La4CuP4O (space group R-3m) by r2SCAN+rVV10 -> net magnetisation per formula unit 0.00 μ_B